DFT results

r²SCAN run on tetragonal Ba2PdCuN (P4/mmm) finished: shortest Cu–N distance = 1.84 Å, shortest Ba–N distance = 2.83 Å, shortest Ba–Pd distance = 3.38 Å